[r2SCAN+rVV10] CsRbIn2Cl4 [P2/m]: cell volume V = 279.5 Å³, number of formula units Z = 1
[DFT (PBE)] TaZrC2 [P4/mmm]: cell volume V (Z = 1) = 47.68 Å³, volume per atom = 11.92 Å³
[DFT (r2SCAN)] Y5AlSe4 [I4/m]: cell volume V (Z = 2) = 495.6 Å³, volume per atom = 24.78 Å³
[DFT (LDA)] Sn2Ge6TeSSe6 [Cm]: cell volume V (32 atoms) = 738.6 Å³